Calculations on Heusler LiNi2Sn with MACE-MPA-0 (machine-learned potential) yield a cell volume of 215.4 Å³, a number of atoms in the cell of 16 and a volume per atom of 13.46 Å³. Calculations on Ti12Sn3Pb (Imm2) with DFT-PBEsol yield a volume of the unit cell (32 atoms) of 559.3 Å³. Calculations on half-Heusler TiPtSn (F-43m, No. 216) with LAK yield a cell volume of 244.8 Å³ and a number of atoms in the cell of 12. With DFT-r2SCAN, we obtain for NbNi15Si4 (P4/mmm, No. 123) a unit cell volume (Z = 1) of 214.8 Å³ and a volume per atom of 10.74 Å³. Calculations on TiV2O6 (P41212, No. 92) with r2SCAN+U yield a volume of the unit cell of 404.3 Å³, a number of atoms in the cell of 36 and a volume per atom of 11.23 Å³. With DFT-r2SCAN, we obtain for BaTiOF4 (Pca21) a unit cell volume of 424.2 Å³ and a number of formula units Z of 4. With DFT-r2SCAN, we obtain for Ca3BN3 (P4/mmm) a unit cell volume of 102.1 Å³ and a number of atoms in the cell of 7. Calculations on zinc orthostannate (I-42d, No. 122) with SevenNet-0+D3(BJ) (machine-learned potential) yield a volume of the unit cell (28 atoms) of 345.3 Å³. With DFT-PBEsol, we obtain for CdTl4P4Se (R3m, No. 160) a cell volume (hexagonal axes, Z = 3) of 822.3 Å³ and a volume per atom of 27.41 Å³. Calculations on Ga2Te2BrI (Cm) with HSE06+D3 yield a cell volume of 429.4 Å³ and a number of atoms in the cell of 12. Calculations on magnesium metagermanate ilmenite with TM yield a unit cell volume (hexagonal axes, 30 atoms) of 293.0 Å³. Calculations on silicon (I-43m, No. 217) with SevenNet-l3i5 (machine-learned potential) yield a conventional cell volume of 1038 Å³ and a number of atoms in the cell of 46. With r2SCAN+rVV10, we obtain for Li3TaS4 (I-42m) a unit cell volume (16 atoms) of 341.3 Å³. With DFT-PBE, we obtain for Er6Ni2Ga (Immm, No. 71) a unit cell volume of 853.2 Å³ and a number of formula units Z of 4. Calculations on bismuth bromide (R-3c, No. 167) with HSE06+D3 yield a unit cell volume (hexagonal axes) of 778.1 Å³, a number of atoms in the cell of 24 and a volume per atom of 32.42 Å³. With rev-vdW-DF2, we obtain for Rb2Pd3Se4 (Fddd) a volume of the unit cell (72 atoms) of 1949 Å³. With DFT-PBEsol, we obtain for Zr2SnGeO8 (Cmm2) a unit cell volume of 282.4 Å³ and a number of formula units Z of 2. With DFT-r2SCAN, we obtain for Y6N5F (C2/m) a cell volume V of 352.8 Å³, a number of atoms in the cell of 24 and a volume per atom of 14.70 Å³. With MS1, we obtain for Zr2N2O (I4/mmm) a unit cell volume of 178.0 Å³ and a number of atoms in the cell of 10. With MACE-MPA-0 (machine-learned potential), we obtain for In2TeO (Ama2) (remark: doubtful: it relaxed to a cell whose proportions differ from the given one's by over 8%) a volume of the unit cell of 901.2 Å³, a number of atoms in the cell of 32 and a volume per atom of 28.16 Å³. Calculations on Co3RuO6 (R3) with r2SCAN+U yield a conventional cell volume (hexagonal axes) of 297.3 Å³, a number of atoms in the cell of 30 and a volume per atom of 9.910 Å³. Calculations on cubic boron arsenide with DFT-r2SCAN yield a unit cell volume of 109.5 Å³, a number of atoms in the cell of 8 and a volume per atom of 13.68 Å³. Calculations on Ba2Ni2Pt (P-3m1) with HISS yield a volume of the unit cell (Z = 1) of 149.5 Å³ and a volume per atom of 29.89 Å³. Calculations on ordered Zr2.5Ti0.5Sn (I4/mmm, No. 139) with TM yield a unit cell volume (16 atoms) of 339.0 Å³. Calculations on sodium lutetium sulfide (R-3m, No. 166) with DFT-PBEsol yield a unit-cell volume (hexagonal axes, 12 atoms) of 253.5 Å³. With DFT-PBEsol, we obtain for ordered Ga0.75In0.25P (P3m1, No. 156) a volume of the unit cell of 171.0 Å³ and a number of atoms in the cell of 8. Calculations on AcHg2Al2 (P4/nmm) with DFT-r2SCAN yield a volume of the unit cell (10 atoms) of 237.1 Å³. With r2SCAN-L, we obtain for SnSi3O8 (P3, No. 143) a volume of the conventional unit cell of 207.1 Å³ and a number of formula units Z of 1. With r2SCAN+rVV10, we obtain for chalcopyrite cadmium germanium phosphide (I-42d, No. 122) a cell volume V (Z = 4) of 355.5 Å³. Calculations on La3NpO7 (P-1, No. 2) with DFT-r2SCAN yield a cell volume V (22 atoms) of 356.8 Å³. Calculations on SrGe2Br6 (C2/m) with r2SCAN+rVV10 yield a cell volume V (Z = 2) of 571.6 Å³ and a volume per atom of 31.75 Å³. With r2SCAN+U, we obtain for Sr4CrTaO8 (Cmmm, No. 65) a unit-cell volume of 388.9 Å³ and a number of formula units Z of 2.